First-principles data

| formula | space group | system | expt. | theory | result |
|---|---|---|---|---|---|
| B1 zirconium nitride | - | +1.2% uniaxial strain parallel to [001] | unstrained ZrN (Fm-3m): electron–phonon coupling constant = 0.67; unstrained ZrN (fcc, Fm-3m): resistivity = 21 μΩ cm | DFT-r2SCAN | basal-plane resistivity due to electron-phonon scattering at room temperature 14.31 μΩ·cm; c-axis electron-phonon resistivity at room temperature 16.71 μΩ·cm; e-ph coupling constant 0.864; electron mean free path λ (300 K) 4.598 nm |
| monoclinic CrF6Np | C2/m, monoclinic | - | - | r2SCAN+U | convex hull distance ΔE_hull 99 meV per atom; crystallographic density Dx 5.09 g/cc |